DFT results

compound	space group	method	remark	result
ScZrF7	P-421m	DFT-r2SCAN	-	magnetic moment 0.00 μB per formula unit
SrPtSn	#62	DFT-r2SCAN	-	net magnetic moment per f.u. 0.00 μ_B
α-CaH₂	-	r2SCAN+rVV10	-	total magnetic moment per formula unit 0.00 μB
CaMnBr₄	#12	r2SCAN+U+rVV10	-	magnetic moment per formula unit 0.00 μB
Ba₇Al₁₀	#166	DFT-r2SCAN	the magnetic order is undecided	total magnetic moment per formula unit 0.72 μB
CsInSe₂	#122	r2SCAN+rVV10	-	total spin moment 0.00 μB per formula unit
LiMg2Al2PTe4	C2	DFT-r2SCAN	-	magnetic moment 0.00 μB/formula unit
TaRe₂B	#63	DFT-PBEsol	-	net moment 0.00 μB/formula unit
Rb₄Hg₃Zn₃Ge₂Se₁₂	#15	DFT-r2SCAN	-	total magnetic moment 0.00 μB/formula unit
ErInTe₂	#166	DFT-r2SCAN	4f moments left out	net moment 0.00 μB/formula unit
HfNbWFe3	R3m	DFT-r2SCAN	-	total spin moment 0.00 μB per formula unit
CaIF	P4/nmm	rev-vdW-DF2	-	magnetic moment per formula unit 0.00 μB
Fe₃Co₄Ge₂	#164	HISS	-	net magnetic moment 15.55 μB/formula unit
Ti₅Ni₂Zn₄	#55	DFT-r2SCAN	-	total magnetic moment 1.72 μB/formula unit
Ba₂TlIn	#225	DFT-r2SCAN	-	net moment per formula unit 0.00 μB
Al2SiO5	Pnnm	DFT-r2SCAN	-	total magnetic moment 0.00 μB per formula unit
VI₃	#193	r2SCAN+rVV10	the magnetic order is undecided	net magnetic moment 2.0 μB/formula unit
Na₂RuO₃	#12	DFT-PBEsol	other calculations of this phase find no net moment	total magnetic moment 1.99 μB per formula unit
Tl₂TeS₂	#58	DFT-PBE	-	net moment 0.00 μB/formula unit
Li2Sc2CO2	R-3m	DFT-r2SCAN	-	total spin moment 0.00 μB/formula unit
HfTi2N3	R32	DFT-PBE	another spin order may be lower	net magnetic moment per f.u. 1.13 μ_B
V2AlC MAX phase	P63/mmc	DFT-r2SCAN	-	total spin moment 0.00 μB per formula unit
K2SnF6	Fm-3m	r2SCAN+U	-	net moment 0.00 μB/formula unit
Y₄Ga₃Ge	#25	DFT-r2SCAN	the magnetic order is undecided	net moment 1.3 μB/formula unit
Rb₂PbPdF₆	#225	DFT-r2SCAN	-	magnetic moment 0.00 μB per formula unit
V₂OH₂F₂	#15	vdW-DF2	another spin order may be lower	magnetic moment per formula unit 4.00 μB
Sc₂(CN₂)₃	#167	r2SCAN+rVV10	-	magnetic moment 0.00 μB per formula unit
Nb₂Se₃S	#156	r2SCAN+rVV10	-	total spin moment 1.67 μB per formula unit
Ti₈ON₃	#12	DFT-PBEsol	-	net moment per formula unit 0.00 μB
CoSi₁₅(CN₂)₈N₁₆	#1	DFT-r2SCAN	-	total magnetic moment 0.00 μB per formula unit
Ba₃HfMn₂O₉	#156	TASK	-	magnetic moment 0.00 μB/formula unit
VPSe	#71	MS0	another spin order may be lower	total spin moment 0.70 μB per formula unit